Calculated properties

| crystal | symmetry | theory | spin magnetization [T] |
|---|---|---|---|
| CsCrN6H18Cl4O8 | R-3, no. 148 | r²SCAN+SOC | 0.09 |
| MoCoNi4 | C2/m | r²SCAN+SOC | 0.56 |